Zr4FeGa (space group P4/mcc) by r²SCAN → Vzz(Zr) 7.29 ×10²¹ V/m², η of the EFG at Zr 0.63, absolute value of the nuclear quadrupole coupling constant of zirconium 31.0 MHz, maximum zirconium nuclear quadrupole resonance (NQR) frequency 8.72 MHz, Vzz(Fe) -3.29 ×10²¹ V/m², η of the EFG at Fe 0.00
BaAg2SiSe4 (space group I-42m), electrons by r2SCAN + spin-orbit coupling (remark: The undoped crystal's own electrons and holes change the coefficient by 10 μV/K or more up to 10¹⁸ per cm³ at 900 K, and the second set's often at heavier doping and lower temperature too. Those values hang on the gap, and on giving electrons and holes the same relaxation time. r2SCAN usually makes a gap too narrow. HSE06 gives these bands a gap of 1.21 eV) → Seebeck coefficient α for a doping density of 1e+18/cm³ at 900 K -400 μV/K, Seebeck coefficient α for a doping density of 1e+19/cm³ at 900 K -238 μV/K, Seebeck coefficient α for a doping density of 1e+20/cm³ at 900 K -90 μV/K
Mn2Co2Ni2InGa (space group P-4m2) by r²SCAN → incompressibility 159 GPa
Zr5Se4 (space group I4/m), uniaxial strain ∥ [110]: -1% by r²SCAN → cell length c 3.671 Å, calculated density 6.429 g/cc, average nearest-neighbor distance 2.775 Å, distance from selenium to the closest atom in its first coordination shell 2.758 Å, distance from Se to its farthest first-shell neighbor 2.880 Å, ⟨ε⊥⟩ 0.332 %
KLaHg2Cl8 (space group P-1) by r2SCAN+rVV10 → Vzz(K) -1.45 ×10²¹ V/m², η of the EFG at K 0.71, absolute value of the nuclear quadrupole coupling constant of potassium 2.11 MHz, maximum potassium nuclear quadrupole resonance (NQR) frequency 1.14 MHz, Vzz(La) 12.4 ×10²¹ V/m², η of the EFG at La 0.20
MgCr3(SO4)6 (space group R3) by r2SCAN+U → opposite-spin valence band edge below the VBM 0.55 eV, conduction band edge splitting ΔEc between spin channels 2.96 eV
CaYCo4Ge4 (space group P4/mmm) by r²SCAN → largest local spin moment inside an integration sphere 0.86 μ_B, average spin splitting in the highest 1 eV of occupied states 0.058 eV, average spin splitting in the lowest 1 eV of unoccupied states 0.059 eV, maximum current spin polarization 11 %
Y4IrAu3 (space group P4/mmm) by r²SCAN → n(Y 4d) per atom summed over filled states 2.1, occupied Y 4d band center relative to the Fermi level -2.69 eV, n(Ir 5d) per atom summed over filled states 8.1, occupied Ir 5d band center relative to the Fermi level -2.46 eV, n(Au 5d) per atom summed over filled states 9.6, occupied Au 5d band center relative to the Fermi level -5.11 eV